DFT results

Within r2SCAN+rVV10, Rb3Pr2SmSe6 (C2/m) is found to have a V/N of 32 Å3/atom.
ScGaBr6 (Fm-3m, cubic) was studied in PBEsol+SOC, where its conduction-band effective mass equals 0.20 mₑ.
Within r2SCAN, AmVO4 (Fddd, orthorhombic) is found to have an EFG tensor eigenvalue V_zz for V of -3.96 ×10²¹ V/m², a (V_xx − V_yy)/V_zz at the V site of 0.30, a size of the V NMR quadrupolar coupling C_Q of 4.98 MHz, a maximum vanadium nuclear quadrupole resonance (NQR) frequency of 1.06 MHz, an EFG tensor eigenvalue V_zz for O of 2.08 ×10²¹ V/m² and a (V_xx − V_yy)/V_zz at the O site of 0.70.
Within r2SCAN+U+rVV10, Co3MnO8 (R-3m, rhombohedral) is found to have a conduction-band effective mass of 7.40 mₑ.
Pt5Ge2 (C2/c, monoclinic) was studied in r2SCAN, where its electrical resistivity at 300 K equals 43 uOhm cm.
CB electrons in Mg2CdO3 (Cc, monoclinic) was studied in HSE06 with spin–orbit coupling, where its (S²σ/τ)_max at T = 300 K equals 2.4 ×10¹⁰ W/(m K² s), its (S²σ/τ)_max at T = 600 K equals 6.6 ×10¹⁰ W/(m K² s) and its (S²σ/τ)_max at T = 900 K equals 12 ×10¹⁰ W/(m K² s).
C14H23NOSi (P-1, triclinic) was studied in r2SCAN+rVV10, where its Pugh ratio (K/G) equals 1.96, its longitudinal speed of sound equals 3.53 km s⁻¹, its transverse sound velocity equals 1.94 km s⁻¹, its mean acoustic wave velocity equals 2.16 km s⁻¹, its Debye temperature equals 318 K and its κ_min equals 1.0 W m-1 K-1.
NbCrFe (Amm2, orthorhombic) was studied in r2SCAN, where its mean atoms-in-molecules (AIM) basin volume for Nb equals 15.0 Å3, its mean atoms-in-molecules (AIM) basin volume for Cr equals 12.7 Å3 and its mean atoms-in-molecules (AIM) basin volume for Fe equals 13.4 Å3.
Within r2SCAN+rVV10, SrLaCuTe2Se (Cmcm, orthorhombic) is found to have a single-crystal elastic constant C44 of 18.1 GPa, a single-crystal elastic constant C55 of 25.7 GPa and a single-crystal elastic constant C66 of 35.3 GPa.
The (131) surface of YAu4Si2 (Cmmm) was studied in r2SCAN, where its electron work function equals 4.7 eV.
Ca5Rh6B20 (P-3m1, trigonal) was studied in a learned potential, on a structure that the potential relaxed and DFT didn't, where its MLIP-relaxed volume (no DFT relaxation) equals 11.60 Å3/atom, its MLFF formation energy E_form of the MLFF-optimised structure without DFT re-optimisation equals -0.290 eV atom⁻¹ and its ΔE_MLIP vs. competing phases (MLIP-relaxed, not DFT-relaxed) equals 219 meV per atom.
Pd2AuSi4 (11-20) (R-3m, rhombohedral) (9.7 Å slab) was studied in r2SCAN, where its density of electronic states g(E) within roughly 0.2 eV on either side of the Fermi level equals 0.340 states/eV per atom.
K2AcPuO6 (P21/c, monoclinic) was studied in r2SCAN, where its d_NN(Pu–O) equals 2.01 Å, its d_NN(Ac–O) equals 2.46 Å and its d_NN(K–O) equals 2.79 Å.
Within PBEsol, Cs2RbTlPd2S4 (Cm, monoclinic) (under +1.12% shear between [001] and [010]) is found to have a calculated direct band gap of 1.267 eV.
MgHg2Zn3S6 (P3m1) (at 1 GPa) was studied in r2SCAN+D4, where its calculated direct band gap equals 1.291 eV.
A scandium-on-titanium substitution in Hf2TiSiO8 (I-4m2, tetragonal) (1-in-4 replacement) was studied in MS1, where its net μ_spin per cell equals 0.997 μB and its maximum local spin moment equals 0.053 μB.
Gd2ZrO5 (001) (Cmcm, orthorhombic) (16.3 Å slab) was studied in HSE06, where its surface electron affinity equals 0.9 eV.
copper molybdate (CuMoO4) (P-1, triclinic) was studied in r2SCAN shifted to the HSE06 gap, where its 589 nm refractive index along an indicatrix axis inclined at 34° to a equals 2.17, its 589 nm refractive index for polarization 42° off the c-axis equals 2.36 and its refractive index at 589 nm for light polarized at 25° to b equals 2.60.
Within HSE06, K3ErV2O8 (P-3m1, trigonal) (remark: 4f levels left out) is found to have a calculated direct band gap of 5.10 eV.
Within r2SCAN+rVV10, HgC2NH8Br3 (P21/m, monoclinic) is found to have a d_NN(N–H) of 1.03 Å, a d_NN(H–C) of 1.09 Å, a d_NN(H–Br) of 2.39 Å and a d_NN(Hg–Br) of 2.49 Å.
Within r2SCAN+rVV10, AgGaSiSe4 (I-4, tetragonal) is found to have a √⟨u²⟩ per Cartesian component for Ag at 0 K of 0.052 Å, a √⟨u²⟩ per Cartesian component for Ga at 0 K of 0.045 Å, a √⟨u²⟩ per Cartesian component for Si at 0 K of 0.050 Å and a √⟨u²⟩ per Cartesian component for Se at 0 K of 0.045 Å.
Within r2SCAN+rVV10 with HSE06 band edges, a fluorine-on-sulfur substitution in ordered WSe0.5S1.5 (Pm, monoclinic) (1b site (-0.0, 0.5, 0.75), under growth conditions most favorable to the defect) is found to have a formation energy with the Fermi level at midgap of 1.79 eV.
Within r2SCAN, ScZrFe2Si2C (Cm, monoclinic) is found to have an EFG tensor eigenvalue V_zz for Sc of 0.59 ×10²¹ V/m², a (V_xx − V_yy)/V_zz at the Sc site of 0.36, a size of the Sc NMR quadrupolar coupling C_Q of 3.16 MHz, a maximum scandium nuclear quadrupole resonance (NQR) frequency of 0.668 MHz, an EFG tensor eigenvalue V_zz for Zr of 1.64 ×10²¹ V/m² and a (V_xx − V_yy)/V_zz at the Zr site of 0.22.
Sr3P4(100) (Fdd2) with an Ag(100) (Fm-3m) overlayer, coincidence cell 3 was studied in r2SCAN+rVV10, where its closest atomic contact across the interface equals 2.49 Å.
Within r2SCAN+rVV10, Fr2LiTaSe4 (Fddd, orthorhombic) is found to have a calculated direct band gap of 2.50 eV, a calculated electronic band gap E_g with SOC included of 2.45 eV and a calculated lowest direct bandgap including spin-orbit interaction of 2.48 eV.
Within r2SCAN, Zr4GeP (P4/mcc, tetragonal) is found to have a N(E_F) of 0.34 per eV per atom.
Mg4In2N (I41/amd) was studied in r2SCAN, where its theoretical density equals 4.45 g cm⁻³, its formation energy with respect to competing phases equals 14 meV per atom, its cohesive energy per atom equals 2.75 eV atom⁻¹ and its density of states at the Fermi level equals 0.13 per eV per atom.
Within HSE06, MgHfCu2Ga2 (P-3m1, trigonal) is found to have a density of electronic states g(E) within roughly 0.2 eV on either side of the Fermi level of 0.212 states/eV per atom.
Within r2SCAN, La3Pt4As2 (C2/m, monoclinic) is found to have a CIE 1976 lightness of 73, a CIELAB a* (+ red, − green) of 2, a CIE 1976 b* coordinate of 6 and a colour coordinate C* (CIELAB) of 6.
CdAl4P4Se (Cm) was studied in r2SCAN+rVV10, where its compression modulus equals 83 GPa.
Within r2SCAN+rVV10 shifted to the HSE06 gap, Tl4Tb3ErS8 (R-3m, rhombohedral) is found to have a n(0) of 2.59, an optical dielectric constant of 6.69, an optical constant n at 589 nm of 2.76, a birefringence in the long-wavelength limit of 0.076, a birefringence value (Δn) at λ = 589 nm of 0.094 and a direct absorption onset at α = 1 μm⁻¹ of 3.23 eV.
Within PBEsol, Zr3Sc3Ru2Pt4 (I4/mmm, tetragonal) is found to have a lowest ω_opt(Γ) (< 0 if imaginary) of 25.26 cm^-1.